Calculated properties

Crystal & Space group & Case & Theory & Remark & Result \\
\hline
ordered ZrS₁.₂₅Se₀.₅Te₀.₂₅ & #156 & - & r2SCAN+D3(BJ) & - & formation energy -1.68 eV/atom \\
4H-silicon carbide & #186 & Zn-for-C substitution, Wyck. 2b, frac. coords. 1/3 2/3 0.44 & DFT-HSE06 & further charges may be stable & zero phonon line (hole capture at charge 0) 1.65 eV; relaxation energy (hole capture at charge 0) 0.32 eV; mean phonon energy (hole capture at charge 0) 81 meV; lower bound on the Huang Rhys factor (hole capture at charge 0) 4.0; classical barrier to nonradiative capture (hole capture at charge 0) 1.36 eV; emission peak if radiative (hole capture at charge 0) 1.32 eV \\
Ba4Ti3O10 & Fmm2 & - & DFT-HSE06 & - & calculated band gap 3.84 eV \\
Ba2TiRuO6 & Fm-3m & - & DFT-r2SCAN & - & volume 12.8 Å³/atom \\
CaAg2Ga & R-3m & (10-10) surface, 7.8 Å film & DFT-r2SCAN & - & work function 3.59 eV \\
CaMn3O(PO4)3 & P21/m & - & r2SCAN+U & - & isochoric specific heat at 298 K 0.658 J/(g K) \\
Cs3AlO3 & P21/c & - & DFT-HSE06 & - & electronic permittivity 2.96; refractive index 1.72; birefringence 0.035; reflectance below the gap 0.070; electronic polarisability 15.6 Å³ per formula unit \\
Mg₂In₂Bi & #127 & - & r2SCAN+rVV10 & - & unscreened plasma energy of free electrons 6.53 eV; least unscreened plasma energy over polarisations 5.88 eV; lowest plasmon 11.71 eV; plasmonic quality −ε1/ε2 at 633 nm 1.9; sunlight absorbed by an opaque piece 15 %; daylight through a 10 nm film 20 % \\
tetragonal scheelite BVO & - & +2% uniaxial deformation along [001] & MACE-MPA-0 (machine-learned potential) & - & energy relative to the unstrained cell 1.850 meV/atom; uniaxial stress, positive in tension 2.161 GPa \\
Co₄Fe₈V₃O₁₈(PO₄)₃ & #5 & - & r2SCAN+U & - & bulk modulus 136 GPa \\
rhombohedral Ba₃As₂O₈ (011̄5)/cubic barium oxide (100) interface, lattice match 2 & - & - & r2SCAN+rVV10 & - & work of separation 0.566 J/m²; shortest distance across 2.49 Å; interface dipole 0.818 eV \\
ordered ZnS₀.₅Te₀.₅ & #160 & - & Stillinger-Weber (force field) & - & lowest optical phonon at the zone centre (negative if imaginary) 49.31 cm⁻¹ \\
ScInNb₂S₈ & #3 & - & DFT-PBEsol & - & formation energy -0.95 eV/atom \\
SrTiO₂ & #123 & - & r2SCAN+U & - & net magnetic moment 0.00 μB/atom \\
Ba₂GaNbO₆ & #123 & uniaxially strained by -2.4% along [100], zero transverse strain & DFT-HSE06 & doubtful & mean electron effective mass 0.43 m_e \\
ordered Cd₀.₂₅Zn₀.₇₅Se₀.₇₅Te₀.₂₅ & #160 & - & PET-OMAD-S (machine-learned potential) & - & shear modulus (Hill average) 23.23 GPa; Young's modulus (Hill average) 61.17 GPa; elastic constant C11 93.61 GPa; elastic constant C12 40.96 GPa; elastic constant C13 33.42 GPa; elastic constant C33 98.04 GPa \\
CsPbBr3 & Cmcm & +1% uniaxial strain along [100] & N12 & - & calculated band gap 2.83 eV \\
Ta7V12WS38 & P3 & - & DFT-r2SCAN & the magnetic order is undecided & net magnetic moment 0.00 μB/atom \\
Ta₆O₁₃(TeO₃)₂ & #176 & O monovacancy, on the 12i (0.06, 0.63, 0.56) site & r2SCAN+rVV10 with HSE06 band edges & - & zero phonon line (hole capture at charge 0) 2.35 eV; relaxation energy (hole capture at charge 0) 0.76 eV; mean phonon energy (hole capture at charge 0) 66 meV; classical barrier to nonradiative capture (hole capture at charge 0) 0.84 eV; emission peak if radiative (hole capture at charge 0) 1.59 eV; emission width at 300 K (hole capture at charge 0) 0.57 eV \\
PdSnS & #198 & - & r2SCAN+rVV10 & - & bulk modulus 109 GPa \\
Ba₃In₄ & #71 & - & DFT-r2SCAN & - & resistivity times mean free path along worst axis 481 ×10⁻¹⁶ Ω m² \\
amorphous Al54Hf37Y9 oxide & - & - & DFT-r2SCAN & a learned potential made the glass & static dielectric constant 13.843 \\
HgPbS₂ & #115 & under an applied pressure of 0.5 GPa & PBE0+SOC & - & lowest optical phonon at the zone centre (negative if imaginary) 21.74 cm⁻¹ \\
Mn₆O₁₁F & #38 & - & r2SCAN+U & - & log moment slope with log volume 0.53; hydrostatic bulk modulus 223 GPa \\